Nb2CAs MAX phase in P63/mmc / r2SCAN / unit-cell volume: 115.0 Å³ / number of atoms in the cell: 8
orpiment (arsenic(III) sulfide) / BLYP / unit-cell volume (Z = 4): 1043 Å³
Fe4K3O8 in P-4, tetragonal / r2SCAN+U / unit-cell volume (Z = 1): 244.6 Å³ / volume per atom: 16.31 Å³
Br8Ca3Sr in R-3m, rhombohedral / r2SCAN+rVV10 / unit-cell volume (hexagonal axes): 1198 Å³ / number of formula units Z: 3 / volume per atom: 33.27 Å³
Cs2CaMg2S4 in C2/m / r2SCAN / unit-cell volume (Z = 2): 510.6 Å³
I3OP in Pnma, orthorhombic / r2SCAN+D4 / unit-cell volume: 700.2 Å³ / number of formula units Z: 4
wolframite-type gallium tantalate / r2SCAN / unit-cell volume (12 atoms): 127.2 Å³
InNaS2 in Pna2_1, orthorhombic / r2SCAN / unit-cell volume: 431.4 Å³ / number of formula units Z: 4 / volume per atom: 26.96 Å³
Pd4CuIn3 in P4/mmm / PBEsol / unit-cell volume: 128.5 Å³ / number of formula units Z: 1
CoNiPd2Sb8 in P-1, triclinic / r2SCAN / unit-cell volume: 260.5 Å³ / number of formula units Z: 1 / volume per atom: 21.71 Å³
RhRu11 in Pmm2, orthorhombic / PBE / unit-cell volume (Z = 1): 165.2 Å³ / volume per atom: 13.77 Å³
CdClO4Tc in C2/m, monoclinic / r2SCAN / unit-cell volume (Z = 4): 566.7 Å³
zinc-blende ZnS in F-43m, cubic / HSEsol / unit-cell volume (8 atoms): 154.5 Å³ / volume per atom: 19.31 Å³
Ir3SeTe5 in Cm, monoclinic / PBE / unit-cell volume (Z = 2): 428.9 Å³
C2PSiV4 in P-6m2, hexagonal / r2SCAN / unit-cell volume (Z = 1): 89.01 Å³ / volume per atom: 11.13 Å³
NaGaTe2 in P-4m2 / PBEsol / unit-cell volume: 135.1 Å³ / number of atoms in the cell: 4